First-principles data

Within SCAN+rVV10, MgErIr4 in No. 216 (remark: another spin order may be lower) is found to have a total spin moment per formula unit of 3.02 μB.

AgCuIn2S4 in I-4 was studied in r²SCAN, where its magnetic moment equals 0.00 μB per formula unit.

Within r²SCAN, RaPdP in No. 14 is found to have a magnetic moment per formula unit of 0.00 μB.

Within r²SCAN, LaAl4 in Imma is found to have a magnetic moment per formula unit of 0.00 μB.

Zn2SiO4 in Pbca was studied in r²SCAN, where its net moment equals 0.00 μB/formula unit.

Within r²SCAN, K3BiV2O8 in No. 164 is found to have a magnetic moment of 0.00 μB per formula unit.

Ni4Au in No. 87 was studied in r²SCAN, where its magnetic moment equals 2.89 μB per formula unit.

Within r²SCAN, Li4MnRh6P6 in No. 229 is found to have a total magnetic moment of 0.00 μB per formula unit.